First-principles data

Cs₂PtF₄Cl₂ in I4/mmm, tetragonal was studied in HSE, where its unit-cell volume (Z = 2) equals 439.5 Å³.

Within r²SCAN, ordered Cd₀.₄Zn₀.₆O in P2₁, monoclinic is found to have a unit cell volume of 268.0 Å³, a number of atoms in the cell of 20 and a volume per atom of 13.40 Å³.

BaHoCu₂O₅ in P4/mmm, tetragonal was studied in r²SCAN, where its volume of the unit cell (Z = 1) equals 110.6 Å³.

Within r²SCAN, normal spinel Mg₂SnO₄ in Fd3̄m, cubic is found to have a volume of the conventional unit cell of 630.0 Å³ and a number of atoms in the cell of 56.

Within GGA-PBEsol, BaPd in P63/mmc is found to have a volume of the unit cell of 118.6 Å³ and a number of formula units Z of 2.

GaAlP2 in P3m1 was studied in PET-OMat-S (machine-learned potential), where its unit cell volume equals 250.7 Å³ and its number of atoms in the cell equals 12.

Within GGA-PBEsol, NaLaZr₂O₆ in Imm2, orthorhombic is found to have a cell volume V (Z = 2) of 266.9 Å³.

ordered Ge₀.₂₅Si₀.₇₅C in P3m1, trigonal was studied in GFN1-xTB (tight binding), where its unit cell volume (8 atoms) equals 92.28 Å³.

Within r²SCAN, Sn₂OF₅ in C2/m, monoclinic is found to have a unit cell volume of 457.9 Å³ and a number of atoms in the cell of 32.

Within HSE06+D3, (SF₃)(BF₄) in I4̄, tetragonal is found to have a volume of the conventional unit cell (72 atoms) of 1254 Å³.

Within GGA-PBEsol, LuRu₂Si₂ in I4/mmm, tetragonal is found to have a unit cell volume of 158.9 Å³ and a number of atoms in the cell of 10.

Within r2SCAN+rVV10, La3NTe3 in Pnma is found to have a unit cell volume (Z = 4) of 875.6 Å³ and a volume per atom of 31.27 Å³.